{"compound": "In6Al2P6SbAs", "space_group": "Cm", "method": "DFT-PBEsol", "unit cell volume [Å³]": 807.9, "number of formula units Z": 2, "volume per atom [Å³]": 25.25}
{"compound": "VAg2LiS3Se", "space_group": "Cm, no. 8", "method": "PET-OMAD-S (machine-learned potential)", "cell volume [Å³]": 411.8, "number of formula units Z": 2, "volume per atom [Å³]": 25.74}
{"compound": "In4Al2AsBi5", "space_group": "P3m1, no. 156", "method": "DFT-PBEsol", "volume of the unit cell [Å³]": 410.8, "number of atoms in the cell": 12}
{"compound": "Mo3WSe8", "space_group": "Pmm2, no. 25", "method": "PBE+D3(BJ)", "volume of the unit cell [Å³]": 236.5, "number of formula units Z": 1}
{"compound": "RhZn3Sb3", "space_group": "P-31m", "method": "r2SCAN+rVV10", "conventional cell volume (14 atoms) [Å³]": 297.1}
{"compound": "ScYGe", "space_group": "P4/nmm, no. 129", "method": "PET-OMat-S (machine-learned potential)", "cell volume (Z = 2) [Å³]": 140.1}
{"compound": "Bi2W13Zr2K2", "space_group": "P4/nmm, no. 129", "method": "r2SCAN+rVV10", "unit-cell volume (Z = 2) [Å³]": 895.7}
{"compound": "NiYSi2", "space_group": "Cmcm, no. 63", "method": "DFT-PBEsol", "unit cell volume [Å³]": 255.4, "number of formula units Z": 4}
{"compound": "NiPt6Mn2", "space_group": "Fmmm, no. 69", "method": "DFT-PBEsol", "remark": "not the ground state", "volume of the unit cell (Z = 4) [Å³]": 504.0, "volume per atom [Å³]": 14.00}
{"compound": "Os7Sc4Ge6", "space_group": "Im-3m, no. 229", "method": "DFT-r2SCAN", "volume of the conventional unit cell (Z = 2) [Å³]": 537.9}
{"compound": "Tb2O2Se", "space_group": "I4/mmm, no. 139", "method": "SevenNet-l3i5 (machine-learned potential)", "unit cell volume [Å³]": 181.5, "number of atoms in the cell": 10, "volume per atom [Å³]": 18.15}
{"compound": "ZnCu2SiTe2Se2", "space_group": "P1, no. 1", "method": "PET-OMAD-S (machine-learned potential)", "unit cell volume (16 atoms) [Å³]": 372.9, "volume per atom [Å³]": 23.31}
{"compound": "In4PN3", "space_group": "P6_3mc, no. 186", "method": "DFT-PBEsol", "unit cell volume [Å³]": 280.3, "number of atoms in the cell": 16, "volume per atom [Å³]": 17.52}
{"compound": "Y2CsTe3", "space_group": "P-3m1, no. 164", "method": "r2SCAN+rVV10", "volume of the unit cell [Å³]": 210.9, "number of formula units Z": 1}
{"compound": "La5Si3", "space_group": "I4/mcm, no. 140", "method": "DFT-PBEsol", "volume of the conventional unit cell [Å³]": 850.9, "number of formula units Z": 4}
{"compound": "PtSSe", "space_group": "P6_3mc, no. 186", "method": "r2SCAN+rVV10", "unit cell volume (6 atoms) [Å³]": 123.5}
{"compound": "3R-MoS2", "method": "r2SCAN+rVV10", "unit cell volume (hexagonal axes) [Å³]": 162.1, "number of atoms in the cell": 9}
{"compound": "SrLi2O", "space_group": "P4/nmm, no. 129", "method": "DFT-r2SCAN", "volume of the unit cell (16 atoms) [Å³]": 302.2, "volume per atom [Å³]": 18.89}
{"compound": "ordered Rb0.25K0.25Na0.5Te", "space_group": "P-6m2, no. 187", "method": "DFT-r2SCAN", "unit cell volume [Å³]": 319.2, "number of atoms in the cell": 8}
{"compound": "MnNi2CuN", "space_group": "P4/mmm", "method": "DFT-HSE06", "remark": "not the ground state", "cell volume [Å³]": 56.66, "number of formula units Z": 1}
{"compound": "Ti2Al3", "space_group": "P4/m", "method": "PET-MAD-S 1.6 (machine-learned potential)", "unit-cell volume (10 atoms) [Å³]": 158.8}
{"compound": "KRbTe5", "space_group": "Cm, no. 8", "method": "DFT-r2SCAN", "conventional cell volume [Å³]": 548.8, "number of atoms in the cell": 14}
{"compound": "Pd", "method": "DFT-PBEsol", "volume of the conventional unit cell (4 atoms) [Å³]": 57.96}
{"compound": "AlMg4La5", "space_group": "R-3m, no. 166", "method": "DFT-r2SCAN", "conventional cell volume (hexagonal axes, Z = 3) [Å³]": 916.2}
{"compound": "HgMgNa2F6", "space_group": "R3, no. 146", "method": "DFT (LDA)", "cell volume (hexagonal axes) [Å³]": 379.7, "number of formula units Z": 3, "volume per atom [Å³]": 12.66}
{"compound": "U2Ra2O7", "space_group": "Imma, no. 74", "method": "r2SCAN+U", "volume of the conventional unit cell (Z = 4) [Å³]": 792.4, "volume per atom [Å³]": 18.01}
{"compound": "ZrIn7Ag8Te8Se8", "space_group": "C2, no. 5", "method": "r2SCAN+rVV10", "unit cell volume [Å³]": 1951, "number of atoms in the cell": 64, "volume per atom [Å³]": 30.49}
{"compound": "β-MoFeO4", "method": "r2SCAN+U+rVV10", "cell volume [Å³]": 653.3, "number of formula units Z": 8}
{"compound": "CaPbF4", "space_group": "R-3m, no. 166", "method": "PBE+D3(BJ)", "unit cell volume (hexagonal axes, 18 atoms) [Å³]": 284.8}
{"compound": "AuNa", "space_group": "Fm-3m, no. 225", "method": "DFT-PBEsol", "volume of the conventional unit cell (Z = 4) [Å³]": 203.4}
{"compound": "Ta8Ba7O24", "space_group": "I4/mmm, no. 139", "method": "DFT-r2SCAN", "unit-cell volume [Å³]": 1078, "number of formula units Z": 2}
{"compound": "ReK2N3", "space_group": "Cmcm, no. 63", "method": "DFT-r2SCAN", "conventional cell volume (24 atoms) [Å³]": 489.1, "volume per atom [Å³]": 20.38}